orthorhombic Au$_{2}$CaNi (No. 63) by r2SCAN → unit-cell volume 295.8 Å³, number of atoms in the cell 16
trigonal CPbSnTi (No. 156) by MACE-MPA-0 (machine-learned potential) → cell volume 171.1 Å³, number of atoms in the cell 8